Zr2Ni14Si3 (R-3m) by r2SCAN → mean Bader charge (Zr) 1.80 e, mean Bader charge (Ni) -0.34 e, mean Bader charge (Si) 0.39 e
C11H12O7S (No. 11) by r2SCAN+rVV10 → mean Bader charge (C) 0.42 e, mean Bader charge (H) 0.24 e, mean Bader charge (O) -1.25 e, mean Bader charge (S) 1.26 e
Ca5 In2 P6 (No. 55) by r2SCAN → mean Bader charge (Ca) 1.44 e, mean Bader charge (In) 0.71 e, mean Bader charge (P) -1.44 e
Ir1 Sc2 Si1 (No. 38) by r2SCAN → mean Bader charge (Sc) 1.58 e, mean Bader charge (Ir) -2.38 e, mean Bader charge (Si) -0.78 e
Co1 Ni2 (No. 6) by r2SCAN → mean Bader charge (Co) 0.14 e, mean Bader charge (Ni) -0.07 e
CsLaTa2O7 (P4/mmm) by r2SCAN → mean Bader charge (Cs) 0.90 e, mean Bader charge (La) 2.20 e, mean Bader charge (Ta) 2.97 e, mean Bader charge (O) -1.29 e
Co3 Mn2 V1 (No. 65) by r2SCAN → mean Bader charge (V) 1.03 e, mean Bader charge (Mn) 0.44 e, mean Bader charge (Co) -0.63 e
Ca1 Ge1 Mn1 (No. 129) by r2SCAN → mean Bader charge (Ca) 1.36 e, mean Bader charge (Mn) 0.42 e, mean Bader charge (Ge) -1.78 e
RbLiTl2Se2 (Pmc21) by r2SCAN+rVV10 → mean Bader charge (Rb) 0.77 e, mean Bader charge (Li) 0.87 e, mean Bader charge (Tl) 0.41 e, mean Bader charge (Se) -1.23 e
Ga2 Li3 Pd4 (No. 164) by r2SCAN → mean Bader charge (Li) 0.85 e, mean Bader charge (Pd) -0.80 e, mean Bader charge (Ga) 0.34 e
FeSnF6·6H2O (R-3) by r2SCAN+U+rVV10 → mean Bader charge (Fe) 1.58 e, mean Bader charge (Sn) 2.84 e, mean Bader charge (O) -1.26 e, mean Bader charge (H) 0.64 e, mean Bader charge (F) -0.76 e
Au1 Ge1 (No. 194) by r2SCAN → mean Bader charge (Au) -0.46 e, mean Bader charge (Ge) 0.46 e
Ba2Zn4InGe3 (P-4m2) by r2SCAN → mean Bader charge (Ba) 1.23 e, mean Bader charge (Zn) 0.02 e, mean Bader charge (In) -0.12 e, mean Bader charge (Ge) -0.80 e
inverse spinel nickel cobaltite (No. 74) by r2SCAN+U → mean Bader charge (Ni) 1.33 e, mean Bader charge (Co) 1.51 e, mean Bader charge (O) -1.09 e
Au2 Ca6 Sn7 (No. 12) by r2SCAN → mean Bader charge (Ca) 1.39 e, mean Bader charge (Au) -1.23 e, mean Bader charge (Sn) -0.84 e
As1 Dy1 Te1 (No. 62) by r2SCAN → mean Bader charge (Dy) 1.71 e, mean Bader charge (As) -0.64 e, mean Bader charge (Te) -1.07 e
As2 Au1 Ca2 Pd1 (No. 187) by r2SCAN → mean Bader charge (Ca) 1.47 e, mean Bader charge (Pd) -0.66 e, mean Bader charge (Au) -0.73 e, mean Bader charge (As) -0.78 e
Co4 Ga9 Zr11 (No. 65) by r2SCAN → mean Bader charge (Zr) 1.23 e, mean Bader charge (Co) -1.36 e, mean Bader charge (Ga) -0.90 e
Y2Sc3In4 (Pnma) by r2SCAN → mean Bader charge (Y) 1.58 e, mean Bader charge (Sc) 1.44 e, mean Bader charge (In) -1.87 e
Al1 Ni1 Ru1 Sc1 (No. 47) by r2SCAN → mean Bader charge (Sc) 1.49 e, mean Bader charge (Ni) -1.11 e, mean Bader charge (Ru) -1.89 e, mean Bader charge (Al) 1.50 e
Ni1 Pt2 W1 (No. 47) by r2SCAN → mean Bader charge (W) 1.10 e, mean Bader charge (Ni) 0.19 e, mean Bader charge (Pt) -0.64 e
Hf2Pt (Fd-3m) by r2SCAN → mean Bader charge (Hf) 1.32 e, mean Bader charge (Pt) -2.63 e
La1 O8 P2 V1 (No. 12) by r2SCAN+U → mean Bader charge (La) 2.31 e, mean Bader charge (V) 2.09 e, mean Bader charge (P) 3.90 e, mean Bader charge (O) -1.53 e
LaRh2SbP (P4/nmm) by r2SCAN → mean Bader charge (La) 1.59 e, mean Bader charge (Rh) -0.55 e, mean Bader charge (Sb) -0.05 e, mean Bader charge (P) -0.44 e
Pd1 Pt5 Ti2 (No. 55) by r2SCAN → mean Bader charge (Ti) 1.68 e, mean Bader charge (Pd) -0.28 e, mean Bader charge (Pt) -0.62 e
α-cadmium diphosphide by r2SCAN → mean Bader charge (Cd) 0.64 e, mean Bader charge (P) -0.32 e
Cr2 Ni15 Y2 (No. 166) by r2SCAN → mean Bader charge (Y) 1.74 e, mean Bader charge (Cr) 0.67 e, mean Bader charge (Ni) -0.32 e
Ag2 Sr1 Zn4 (No. 139) by r2SCAN → mean Bader charge (Sr) 1.30 e, mean Bader charge (Ag) -0.35 e, mean Bader charge (Zn) -0.15 e
Ag5 Au1 Pd12 (No. 12) by r2SCAN → mean Bader charge (Pd) -0.05 e, mean Bader charge (Ag) 0.15 e, mean Bader charge (Au) -0.18 e
LiTl2ScCl6 (Fm-3m) by r2SCAN+rVV10 → mean Bader charge (Li) 0.91 e, mean Bader charge (Tl) 0.81 e, mean Bader charge (Sc) 2.01 e, mean Bader charge (Cl) -0.76 e
Cu1 Mg1 Rh1 Y1 (No. 216) by r2SCAN → mean Bader charge (Y) 1.60 e, mean Bader charge (Mg) 1.53 e, mean Bader charge (Rh) -2.05 e, mean Bader charge (Cu) -1.08 e
Sc1 Zr5 (No. 65) by r2SCAN → mean Bader charge (Sc) 1.16 e, mean Bader charge (Zr) -0.22 e